orthorhombic Ba<sub>2</sub>MnSnSe<sub>5</sub> (space group Cmc2<sub>1</sub>) was studied in r2SCAN+rVV10, where its Ba 5d partial density of states at the Fermi level per eV per Ba atom equals 0.042, its Mn 3d partial density of states at the Fermi level per eV per Mn atom equals 0.21, its Sn 5s partial density of states at the Fermi level per eV per Sn atom equals 0.084, its Sn 5p partial density of states at the Fermi level per eV per Sn atom equals 0.044 and its Se 4p partial density of states at the Fermi level per eV per Se atom equals 0.16.
The zinc–zinc complex (Zn<sub>In</sub>–Zn<sub>In</sub>) in cubic In<sub>2</sub>O<sub>3</sub> was studied in hybrid DFT (HSE06), where its total spin moment for q = 0 equals 0 μB and its total spin moment for q = -2 equals 0 μB.
Within PBE0, the boron–zirconium complex (B<sub>Si</sub>–Zr<sub>Si</sub>) in quartz (SiO<sub>2</sub>) (space group P3<sub>2</sub>21) (remark: the host may rearrange around B_Si–Zr_Si(+1)) is found to have a pair binding energy (B<sub>Si</sub><sup>+</sup> + Zr<sub>Si</sub><sup>0</sup> -> (B<sub>Si</sub>-Zr<sub>Si</sub>)<sup>+</sup>, positive if bound) of 0.59 eV.
Within r2SCAN+rVV10, rhombohedral Ba<sub>2</sub>IrGa (space group R3m) is found to have a bulk modulus of 21 GPa.